First-principles data

FePdCu [C2/m]
functional: r2SCAN meta-GGA
net magnetic moment: 1.1 μB per atom

Ag8Sb [I4/mmm], (100) surface, 17.4 Å film
functional: r2SCAN meta-GGA
mean distance to the nearest neighbour: 2.847 Å
distance between the film's outermost nuclei: 15.83 Å
shortest distance between two atoms: 2.784 Å

PbSn3Te4 [Cmmm]
functional: vdW-DF3-opt2
formation energy: -0.3 eV per atom

Lu2WO6 [P212121], oxygen self-interstitial (O_i), growth conditions most conducive to defect formation
functional: r2SCAN with HSE06 band edges
formation energy with Fermi level in mid gap: 2.29 eV

Na2BiNbO6 [R-3], interstitial Cu
functional: r2SCAN meta-GGA
binding energy of one added Cu atom: -0.72 eV
volume that one added Cu atom takes up: 18.6 Å³
change of the cell's net moment with one Cu atom added: 1 μB

Ba3P6O6N8 [P-3], C on N's site, site 2d at 1/3 2/3 0.57, in equilibrium with the phases into which the crystal would decompose
functional: r2SCAN with HSE06 band edges
remark: further charges may be stable
formation energy with Fermi level at valence band top (charge 0): 1.92 eV
formation energy with Fermi level at valence band top (charge -1): 3.34 eV

Sn2Se3 [P-3m1]
functional: Eliashberg theory (on r2SCAN's linear response, with PBEsol's spin-orbit correction)
Sommerfeld coefficient γ in r2SCAN, with any correction for spin-orbit coupling: 6.28 mJ/(mol K²)
superconducting temperature by anisotropic Eliashberg theory in r2SCAN, with any correction for spin-orbit coupling: 2.9 K
electron-phonon coupling λ: 0.74
superconducting temperature by isotropic Eliashberg theory in r2SCAN, with any correction for spin-orbit coupling: 2.7 K
spread of the superconducting gap over the Fermi surface in r2SCAN, with any correction for spin-orbit coupling: 58 %
London penetration depth without defects in r2SCAN, with any correction for spin-orbit coupling: 102 nm

Nd2Co12P7 [P-6]
functional: r2SCAN meta-GGA
net moment without 4f moments: 9.36 μB per formula unit
magnetisation without 4f moments: 0.42 T
spin polarisation at Fermi level percent without 4f moments: 76

ordered GeS0.2Se0.6Te0.2 [R3m]
functional: SevenNet-l3i5 (machine-learned potential)
remark: doubtful: it relaxed to a cell whose proportions differ from the given one's by over 8%
volume: 24 Å³ per atom

ZnIn2ZrN4 [I-4], at the lattice parameters of ZnSc2ZrN4
functional: DFT (PBEsol)
lowest optical phonon at the zone centre (negative if imaginary): 123.9 cm⁻¹

R-3m Y2C(0001) on I-42d CuInTe2(103)
functional: r2SCAN+rVV10
remark: this method failed a lab check: work of separation
work of separation: 2.24 J/m²

Mg6Pd2AlGa [Pmm2], -1% uniaxial strain along [010]
functional: HSE06 hybrid DFT
volume: 19 Å³ per atom

Ca2NiPt3Al4 [P-4m2]
functional: r2SCAN meta-GGA
electrons per atom (filled shells, Ni 3d): 9.0
band centre from the Fermi level (filled shells, Ni 3d): -1.89 eV
electrons per atom (filled shells, Pt 5d): 9.2
band centre from the Fermi level (filled shells, Pt 5d): -4.05 eV
electrons per atom (filled shells, Al 3p): 2.3
band centre from the Fermi level (filled shells, Al 3p): -3.44 eV

Ba3CdRe2O9 [P-3m1]
functional: HSE06 hybrid DFT
sizes of the largest moments within atomic spheres (Re): 0.79 μB
sizes of the largest moments within atomic spheres (O): 0.11 μB

I41/a BaAu2O4(112) on Fm-3m BaS(100)
functional: r2SCAN+rVV10
shortest distance across: 1.65 Å
interface dipole: 1.81 eV

Ba2Mn2Bi2O [P63/mmc]
functional: r2SCAN+rVV10
net magnetic moment: 0.0 μB per atom

ScRu6Ga5 [Cmmm]
functional: r2SCAN meta-GGA
volume: 14 Å³ per atom

Ga0.39Sn0.36Zn0.25O1.55 glass
functional: r2SCAN meta-GGA
remark: a learned potential made the glass
static dielectric constant: 13.348

La3AlCrTe7 [P63]
functional: r2SCAN meta-GGA
remark: the magnetic order is undecided
net magnetic moment: 0.3 μB per atom

ordered In0.5Al0.5P [R3m], +2% equibiaxial strain in (11-20)
functional: GW (G0W0@HSE06)
theoretical band gap: 2.0 eV
experiment: In0.5Al0.5P (alloy, F-43m): smallest direct gap 2.61 eV (film, 6e+17 carriers per cm³, p-type cladding layer in laser structure, photoreflectance)

Sr2Ni4InSn3 [P-4m2]
functional: r2SCAN meta-GGA
states at the Fermi level per eV per atom of its element (Sr 4d): 0.51
states at the Fermi level per eV per atom of its element (Ni 3d): 0.66
states at the Fermi level per eV per atom of its element (In 5s): 0.046
states at the Fermi level per eV per atom of its element (In 5p): 0.51
states at the Fermi level per eV per atom of its element (Sn 5s): 0.048
states at the Fermi level per eV per atom of its element (Sn 5p): 0.53

Rb2Ag2ThSe4 [C2/m]
functional: r2SCAN+rVV10
energy above hull: 0.0 meV/atom
cohesive energy: 4.10 eV/atom
density: 6.04 g/cm³
formation energy with spin-orbit coupling: -1.306 eV/atom

Li2CaBr4 [C2/m]
functional: HSE06 hybrid DFT
theoretical band gap: 5.9 eV

K2PtAs2 [Cmcm]
functional: r2SCAN meta-GGA
density: 4.99 g/cm³
energy above competing phases: 6 meV/atom
cohesive energy: 3.25 eV/atom